When GaAlP2 (P-4m2) is calculated with r2SCAN meta-GGA, the (Vxx − Vyy)/Vzz at the P site is 0.93. We ran r2SCAN meta-GGA on ordered Ba1.5Ca0.5Zn (P4mm) and found that its (Vxx − Vyy)/Vzz at the Ca site is 0.00. We ran r2SCAN meta-GGA on Ba2Sr5 (C2/m) and found that its (Vxx − Vyy)/Vzz at the Ba site is 0.55. We ran r2SCAN meta-GGA on SrCaZn2Ge2 (P-3m1) and found that its (Vxx − Vyy)/Vzz at the Zn site is 0.00, its unsigned quadrupole coupling constant (QCC) of Zn is 32.9 MHz, its highest nuclear quadrupole resonance frequency of zinc is 9.88 MHz, its electric field gradient Vzz at Ge is -1.47 ×10²¹ V/m², its (Vxx − Vyy)/Vzz at the Ge site is 0.00 and its unsigned quadrupole coupling constant (QCC) of Ge is 6.96 MHz.